First-principles data

Sr2VO4Cl (space group Pbcm, No. 57), T = 300 K by r2SCAN meta-GGA -> phonon frequency at 50% of cumulative κ_lat (grain size 100 nm) 64 cm⁻¹, phonon frequency at 90% of cumulative κ_lat (grain size 100 nm) 209 cm⁻¹
Eu3Pd4P4 (space group Pmmm), 151Eu Mössbauer spectrum by r2SCAN meta-GGA -> average Mössbauer isomer shift (IS) referenced to EuF3 -8.5 mm/s
CePuPt2As2 (space group P-3m1, No. 164) by r2SCAN meta-GGA -> N(EF) with SOC 0.44 per eV per atom
Cs4ZnSb2 (space group R-3m, No. 166) by an optimally tuned hybrid (PBE-based, with a spin-orbit correction) -> calculated Eg^dir − Eg (optimally tuned hybrid) 0.08 eV
EuPdPtAl2 (space group P4/nmm, No. 129) by r2SCAN meta-GGA -> calculated band gap with SOC 0.00 eV
Pm-3m LaCd(110)/I4mm Pb2ZrTiO6(110) [perovskite (100)] junction by r²SCAN+rVV10 -> shortest nearest-neighbour distance across the interface 2.47 Å
Ibam SiSe2(010) on I-42d CuInSe2(110) by r²SCAN+rVV10 with HSE06 band edges -> valence band step from CuInSe2 to SiSe2 -0.867 eV, conduction band step from CuInSe2 to SiSe2 1.05 eV
HgZn2S3 (space group Fdd2, No. 43) by r²SCAN + SOC -> electrical conductivity per relaxation time σ/τ of the undoped material at 900 K 0.00087 ×10¹⁸ per Ω m s
Cs2TcI2Br4 (space group I4/mmm, No. 139) by r²SCAN+rVV10 shifted to the HSE06 gap -> zero-frequency electronic refractive index 2.14, optical dielectric constant 4.58, RI at 589 nm 2.38, Δn(λ → ∞) 0.143, birefringence value (Δn) at λ = 589 nm 0.258, E_onset (direct absorption, α = 1/μm) 2.50 eV
Sn2P2Se6 (space group Pc) by r²SCAN+rVV10 -> spontaneous polarisation 27.8 μC/cm2, upper bound on the polarization switching barrier 7.4 meV atom⁻¹, upper bound on the polar well depth 2.3 meV atom⁻¹, upper limit on the intrinsic ferroelectric switching field Esw 6.5 MV/cm, energy of the nonpolar reference structure relative to the polar phase 2.3 meV atom⁻¹
TiTaNbRu3 (space group P4mm), (110) surface, 4.3 Å film by HSE06 hybrid DFT -> density of states within about 0.2 eV of the Fermi energy 0.599 states/eV per atom
SiH3BrClF (space group Pnma) by rVV10 (remark: doubtful) -> hole effective mass mh* harmonically averaged over directions 3.151 mₑ